formula & space group & theory & result \\
\hline
chalcopyrite ZnSiAs2 & #122 & r2SCAN & maximum longitudinal piezoelectric stress coefficient 0.11 C m⁻²; largest longitudinal piezoelectric charge coefficient 0.9 pC/N; highest shear-mode piezoelectric charge coefficient 2.6 pC/N; absolute value of the hydrostatic piezoelectric charge coefficient 0.0 pC/N; largest longitudinal open-circuit electric field per unit uniaxial stress 7.6 mV m/N; maximum thickness-mode electromechanical coupling coefficient k_t² 0.1 % \\
rhombohedral CaBi2ZrO6 & #146 & r2SCAN & maximum longitudinal piezoelectric stress coefficient 4.48 C m⁻²; absolute value of the hydrostatic piezoelectric charge coefficient 40.9 pC/N; largest longitudinal open-circuit electric field per unit uniaxial stress 163 mV m/N; maximum thickness-mode electromechanical coupling coefficient k_t² 47.0 %; maximum TSM electromechanical coupling k² 77.5 %; maximum effective transverse piezoelectric coefficient e_31,f 7.01 C m⁻² \\
α-quartz-type FePO4 & #152 & r2SCAN+U and HSE06 & maximum longitudinal piezoelectric stress coefficient 0.13 C m⁻²; largest longitudinal piezoelectric charge coefficient 4.8 pC/N; highest shear-mode piezoelectric charge coefficient 9.6 pC/N; absolute value of the hydrostatic piezoelectric charge coefficient 0.0 pC/N; largest longitudinal open-circuit electric field per unit uniaxial stress 85.0 mV m/N; maximum thickness-mode electromechanical coupling coefficient k_t² 0.7 % \\
tetragonal SrLaAlO4 & #107 & r2SCAN & maximum longitudinal piezoelectric stress coefficient 1.51 C m⁻²; largest longitudinal piezoelectric charge coefficient 8.8 pC/N; highest shear-mode piezoelectric charge coefficient 10.1 pC/N; absolute value of the hydrostatic piezoelectric charge coefficient 2.3 pC/N; largest longitudinal open-circuit electric field per unit uniaxial stress 50.3 mV m/N; maximum thickness-mode electromechanical coupling coefficient k_t² 5.2 % \\
hexagonal BaZrGe3O9 & #188 & r2SCAN & maximum longitudinal piezoelectric stress coefficient 0.05 C m⁻²; largest longitudinal piezoelectric charge coefficient 0.6 pC/N; highest shear-mode piezoelectric charge coefficient 1.3 pC/N; absolute value of the hydrostatic piezoelectric charge coefficient 0.0 pC/N; largest longitudinal open-circuit electric field per unit uniaxial stress 7.4 mV m/N; maximum thickness-mode electromechanical coupling coefficient k_t² 0.0 % \\
monoclinic BaFe2S3 & #6 & r2SCAN and PBEsol+U & maximum longitudinal piezoelectric stress coefficient 0.08 C m⁻²; absolute value of the hydrostatic piezoelectric charge coefficient 0.6 pC/N; largest longitudinal open-circuit electric field per unit uniaxial stress 15.6 mV m/N; maximum thickness-mode electromechanical coupling coefficient k_t² 0.1 %; maximum TSM electromechanical coupling k² 0.3 %; maximum effective transverse piezoelectric coefficient e_31,f 0.09 C m⁻² \\
YWO4 & C2 & r2SCAN+U and HSE06 & maximum longitudinal piezoelectric stress coefficient 1.14 C m⁻²; largest longitudinal piezoelectric charge coefficient 6.9 pC/N; highest shear-mode piezoelectric charge coefficient 17.6 pC/N; absolute value of the hydrostatic piezoelectric charge coefficient 1.7 pC/N; largest longitudinal open-circuit electric field per unit uniaxial stress 28.3 mV m/N; maximum thickness-mode electromechanical coupling coefficient k_t² 1.9 % \\
CuAlCl4 & P-42c & r2SCAN & maximum longitudinal piezoelectric stress coefficient 0.10 C m⁻²; largest longitudinal piezoelectric charge coefficient 5.2 pC/N; highest shear-mode piezoelectric charge coefficient 14.0 pC/N; absolute value of the hydrostatic piezoelectric charge coefficient 0.0 pC/N; largest longitudinal open-circuit electric field per unit uniaxial stress 129 mV m/N; maximum thickness-mode electromechanical coupling coefficient k_t² 0.8 % \\